DFT results

Formula & Space group & Theory & ion-clamped dielectric constant from the HSE06 hybrid functional \\
\hline
Cu$_3$AsS$_4$ & Pmn2$_1$, no. 31 & HSE06, on the structure from r2SCAN & 8.80 \\
huanzalaite (magnesium tungstate) & - & HSE06, on the structure from r2SCAN & 3.93 \\